Simulation summary

Q: What does MS2 give for Sr5PbTe6 (#162)?
A: The unit cell volume is 449.2 Å³ and the number of atoms in the cell is 12.

Task: estimate the SevenNet-l3i5 (machine-learned potential) result for Nb6AsP5 (Imm2).
Answer: unit cell volume (Z = 2) 394.6 Å³ and volume per atom 16.44 Å³